KNaO5Si2 (P21/c) by r²SCAN shifted to the HSE06 gap => refractive index at 589 nm (along a) 1.55, refractive index at 589 nm (along b) 1.55, refractive index at 589 nm (along c) 1.56
C5H4MnN2O5 (P21) by r²SCAN+rVV10 shifted to the HSE06 gap => refractive index at 589 nm (along b) 1.59, refractive index at 589 nm (at 46° from a) 1.80, refractive index at 589 nm (at 19° from c) 1.90
Hg2Rb2SnTe4 (C2/m) by r²SCAN+rVV10 shifted to the HSE06 gap => refractive index at 589 nm (at 10° from c) 3.25, refractive index at 589 nm (nearly perpendicular to the bc plane) 3.71, refractive index at 589 nm (along b) 3.74
O4TeZn (Pnc2) by r²SCAN shifted to the HSE06 gap => refractive index at 589 nm (along a) 2.12, refractive index at 589 nm (along b) 2.11, refractive index at 589 nm (along c) 2.09
BrOSb (C2/m) by r²SCAN+rVV10 shifted to the HSE06 gap => refractive index at 589 nm (at 36° from c) 2.10, refractive index at 589 nm (along b) 2.26, refractive index at 589 nm (at 17° from a) 2.57
K2S11Sn2Y4 (P4/ncc) by r²SCAN+rVV10 shifted to the HSE06 gap => refractive index at 589 nm (across c) 2.37, refractive index at 589 nm (along c) 2.40
TlAgNpSe3 (Cmcm) by r²SCAN+rVV10 shifted to the HSE06 gap => refractive index at 589 nm (along a) 3.54, refractive index at 589 nm (along b) 3.22, refractive index at 589 nm (along c) 3.40
Cs2KCoF6 (Immm) by r²SCAN+U shifted to the HSE06 gap => refractive index at 589 nm (along a) 1.55, refractive index at 589 nm (along b) 1.55, refractive index at 589 nm (along c) 1.54